Computed values

We ran HSE06 on IrSiGe in Pmn2₁ and found that its softest optical mode frequency at q = 0 (negative if unstable) is 70.85 cm-1.
When CaCo2Mn4O12 in P1 is calculated with r2SCAN+U+rVV10, the shear modulus μ is 55.9 GPa, the E is 140 GPa, the Poisson coefficient is 0.25, the D_calc is 4.60 g cm⁻³, the bulk modulus B is 69.8 GPa and the universal anisotropy index (5G_V/GR + KV/KR − 6) is 6.0.
When gallium replacing germanium (Ga_Ge) in rutile GeO₂ is calculated with r2SCAN with HSE06 band edges (remark: further charges may be stable), the PL FWHM (300 K, electron capture, initial charge 0) is 0.66 eV.
We ran r2SCAN on the (102) surface of Li3InP2 in P42/nmc and found that its surface IP is 3.81 eV.
When non-crystalline Ta₀.₅₁Te₀.₄₉O₂.₂₅₅ is calculated with r2SCAN with HSE06's shift (remark: a learned potential made the glass), the calculated Tauc band gap is 3.906 eV and the n at 633 nm is 2.148.
When Ni4Sb3Se5 in R3 is calculated with r2SCAN, the bare conduction-electron plasma energy Ep is 2.88 eV, the minimum unscreened ħω_p over polarizations is 2.68 eV, the lowest plasmon energy is 6.20 eV, the total solar absorptance of an opaque surface is 44 %, the daylight transmission at 10 nm thickness is 21 % and the width of the energy range where the principal components of Re ε differ in sign is 0.00 eV.
When SrLaCuTe₂S in Cmcm is calculated with r2SCAN+rVV10, the per-axis rms displacement of Sr atoms from equilibrium at 0 K is 0.047 Å, the per-axis rms displacement of La atoms from equilibrium at 0 K is 0.037 Å, the per-axis rms displacement of Cu atoms from equilibrium at 0 K is 0.065 Å, the per-axis rms displacement of Te atoms from equilibrium at 0 K is 0.039 Å and the per-axis rms displacement of S atoms from equilibrium at 0 K is 0.054 Å.
When Sc₃Al in P6₃/mmc is calculated with r2SCAN, the ħω_p is 2.51 eV, the RMS Fermi velocity is 2.44 ×10⁵ m/s, the ρλ is 20.2 ×10⁻¹⁶ Ω m², the minimum plasma frequency is 2.28 eV, the maximum plasma frequency is 2.62 eV and the ρλ along the most favorable axis is 18.5 ×10⁻¹⁶ Ω m².
We ran r2SCAN on Ag₃In₂GaTe₆ in C2 and found that its atomic volume is 32.9 Å3/atom.
We ran r2SCAN+rVV10 on RbAgSe in P-6m2 and found that its energy separation ΔE to the next valence band is 0.00 eV.
When Ca5Al2As6 in Pbam is calculated with r2SCAN, the electron m* (∥ b) is 0.28 mₑ, the electron effective mass along the c axis is 0.34 mₑ and the a-axis electron effective mass is 1.7 mₑ.
When SrNi2V2O8·2H2O in C2/m is calculated with r2SCAN+U, the conduction-band density-of-states effective mass is 19 mₑ, the effective density of states at the conduction band edge at 300 K is 2e+21 cm^-3, the energy difference from the first conduction band to the next with the same spin is 0.00 eV, the valence-band hole effective mass is 3.2 mₑ, the hole density-of-states effective mass is 3.1 mₑ and the effective density of states in the valence band at 300 K is 1.4e+20 cm^-3.
When non-crystalline Ta₀.₈₄Ge₀.₁₆O₂.₄₂ is calculated with r2SCAN+rVV10 (remark: a learned potential made the glass), the material density is 6.943 g cm⁻³, the E is 80.748 GPa, the average cation coordination number is 5.366, the average bond length d_avg is 1.928 Å and the energy of formation ΔEf is -2.831 eV per atom.
When valence-band holes in MgPtAu₂O₄ in P2/m is calculated with r2SCAN + spin-orbit coupling (remark: The undoped crystal's own electrons and holes change the coefficient by 10 μV/K or more up to 10¹⁹ per cm³ at 300 K, up to 10¹⁹ at 600 K and up to 10²⁰ at 900 K, and the second set's often at heavier doping and lower temperature too. Those values hang on the gap, and on giving electrons and holes the same relaxation time. r2SCAN usually makes a gap too narrow. HSE06 gives these bands a gap of 0.75 eV), the thermoelectric power (TEP) at 300 K with doping of 1e+18 per cubic centimetre is 118 μV/K, the thermoelectric power (TEP) at 300 K with doping of 1e+19 per cubic centimetre is 202 μV/K, the thermoelectric power (TEP) at 300 K with doping of 1e+20 per cubic centimetre is 77 μV/K and the thermoelectric power (TEP) at 300 K with doping of 1e+21 per cubic centimetre is 24 μV/K.
When the interface of BaHf₀.₇₅Ti₀.₂₅O₃ with LaSc₀.₂₅In₀.₇₅O₃, pseudomorphic on LaSc₀.₂₅In₀.₇₅O₃(001) is calculated with a dielectric-dependent hybrid + spin-orbit coupling, the valence band discontinuity ΔEv (positive if higher in BaHf₀.₇₅Ti₀.₂₅O₃) is -0.148 eV, the calculated energy gap of BaHf₀.₇₅Ti₀.₂₅O₃ is 4.447 eV and the calculated energy gap of LaSc₀.₂₅In₀.₇₅O₃ is 5.433 eV.
We ran r2SCAN on SrNiGeN in P4/nmm and found that its interband part of Im ε(ω) at a photon energy of 0.5 eV is 18, its interband part of Im ε(ω) at a photon energy of 0.75 eV is 13, its interband part of Im ε(ω) at a photon energy of 1 eV is 10, its interband part of Im ε(ω) at a photon energy of 1.25 eV is 8.5, its interband part of Im ε(ω) at a photon energy of 1.5 eV is 8.7 and its interband part of Im ε(ω) at a photon energy of 2 eV is 9.5.
When CsAuPaTe₃ in Cmcm is calculated with r2SCAN+rVV10 shifted to the HSE06 gap, the a-axis refractive index at 589 nm is 2.99, the index of refraction for b-polarized light (589 nm) is 2.71 and the RI at 589 nm (along c) is 3.14.
When Zr₄GeN₂ in Cmcm is calculated with r2SCAN, the ħω_p is 2.98 eV, the RMS Fermi velocity is 3.66 ×10⁵ m/s, the ρλ is 21.9 ×10⁻¹⁶ Ω m², the minimum plasma frequency is 2.33 eV, the maximum plasma frequency is 3.72 eV and the ρλ along the most favorable axis is 14.8 ×10⁻¹⁶ Ω m².
When Sc₄Rh₃Au in Pmmm is calculated with r2SCAN, the shear modulus μ is 39.7 GPa, the E is 109 GPa, the Poisson coefficient is 0.37, the D_calc is 8.23 g cm⁻³, the bulk modulus B is 140 GPa and the universal anisotropy index (5G_V/GR + KV/KR − 6) is 1.8.
When Ni3Mn2Sb(PO4)6 in P1 is calculated with HSE06, the maximum absolute local magnetic moment on Mn (atomic-sphere integration) is 3.54 μ_B, the maximum absolute local magnetic moment on Ni (atomic-sphere integration) is 1.72 μ_B and the maximum absolute local magnetic moment on O (atomic-sphere integration) is 0.11 μ_B.
When C₆H₉Cl₃O₃ in P2₁ is calculated with r2SCAN+rVV10, the energy above hull (E_hull) is 253 meV/atom, the E_coh is 4.24 eV per atom and the D_calc is 1.63 g cm⁻³.
When ZrOTe in P4/nmm is calculated with r2SCAN+rVV10, the conduction-band density-of-states effective mass is 3.0 mₑ, the effective density of states at the conduction band edge at 300 K is 1.3e+20 cm^-3, the energy difference between the first and second conduction bands is 0.28 eV, the valence-band hole effective mass is 0.45 mₑ, the hole density-of-states effective mass is 2.7 mₑ and the effective density of states in the valence band at 300 K is 1.1e+20 cm^-3.
When Li₄IrTcO₆ in C2 is calculated with r2SCAN shifted to the HSE06 gap, the refractive index at 589 nm approximately along c* is 2.23, the RI at 589 nm (vibration direction 3° from a) is 2.57 and the index of refraction for b-polarized light (589 nm) is 3.50.
When non-crystalline Ti₀.₈₅Nb₀.₀₉Pb₀.₀₆O₁.₉₈₅ is calculated with r2SCAN+rVV10 (remark: a learned potential made the glass; this method failed its lab check; its conductivities tend to be low), the vibrational thermal conductivity at 600 K in the Allen–Feldman model is 1.28 W/m-K.